{"formula": "P4/nmm ZrS(001) on Immm CsS(011)", "xc": "r2SCAN+rVV10", "shortest distance across the interface [angstrom]": 3.53, "interface dipole Δ [eV]": 0.88}
{"formula": "C4H7InO5", "sg": "Cmcm", "case": "holes", "xc": "r2SCAN + SOC", "max. power factor/τ (T = 300 K) [×10¹⁰ W/(m K² s)]": 5.2, "max. power factor/τ (T = 600 K) [×10¹⁰ W/(m K² s)]": 6.2, "max. power factor/τ (T = 900 K) [×10¹⁰ W/(m K² s)]": 5.8}
{"formula": "Zn3Se2Te", "sg": "Imm2", "case": "+3% biaxial strain in the (001) plane, other dimensions held", "xc": "Stillinger-Weber (force field)", "strain energy per atom [meV atom⁻¹]": 22.06, "mean in-plane normal stress in the tension-positive convention [GPa]": 4.453}
{"formula": "ZnCa2P2", "sg": "P21/c", "xc": "r2SCAN meta-GGA", "EFG V_zz (Zn) [×10²¹ V/m²]": 3.83, "asymmetry parameter of the electric field gradient at Zn": 0.78, "magnitude of C_Q(Zn) [MHz]": 11.3, "highest Zn NQR frequency [MHz]": 3.10}
{"formula": "MgCe3Rb3Se8", "sg": "R-3m", "xc": "r2SCAN+rVV10", "normalized first moment of the occupied Se 4p projected density of states about E_F [eV]": -2.02}
{"formula": "Pd12Cu3Au", "sg": "P4/mmm", "xc": "r2SCAN meta-GGA", "reflectance at a wavelength of 450 nm [%]": 64, "reflectance at a wavelength of 550 nm [%]": 67, "reflectance at a wavelength of 633 nm [%]": 69, "reflectance at a wavelength of 650 nm [%]": 69}
{"formula": "C10H18F6N4Si", "sg": "P21/c", "xc": "r2SCAN+rVV10", "electron effective mass [m_0]": 7.80}
{"formula": "Al18V2Mg3", "sg": "Fd-3m", "xc": "r2SCAN meta-GGA", "slope of ω(P) for the highest-energy phonon [cm-1/GPa]": 7.2, "Grueneisen coefficient of the highest-lying vibrational mode": 1.60, "minimum mode Grüneisen parameter for frequencies at or above 50 cm-1": 0.3, "bulk modulus (K) [GPa]": 94}
{"formula": "Zn3Co2Cr", "sg": "Cmmm", "xc": "PBEsol+DMFT", "largest persistent d-electron local moment in the paramagnet [μB]": 3.333, "max. instantaneous d moment [μB]": 3.596}
{"formula": "Ga3Au2PdMg3", "sg": "P-62m", "case": "(11-20) slab, outermost layer a half-occupied layer of Ga, subsurface 2 Ga and, on the other side, outermost layer a half-occupied layer of Ga, subsurface 2 Mg", "xc": "r2SCAN meta-GGA", "surface energy averaged over both terminations [J m-2]": 1.14, "mean tensile surface stress τ (in-plane average) [N/m]": 0.6}
{"formula": "CaMgAg4", "sg": "C2/m", "xc": "r2SCAN meta-GGA", "EFG V_zz (Ca) [×10²¹ V/m²]": -0.81, "asymmetry parameter of the electric field gradient at Ca": 0.07, "magnitude of C_Q(Ca) [MHz]": 0.803, "highest Ca NQR frequency [MHz]": 0.172, "EFG V_zz (Mg) [×10²¹ V/m²]": -0.35, "asymmetry parameter of the electric field gradient at Mg": 0.96}
{"formula": "AsSb", "sg": "C2/m", "xc": "PBEsol+D3(BJ)", "density of states within about 0.2 eV of the Fermi energy [states/eV per atom]": 0.087}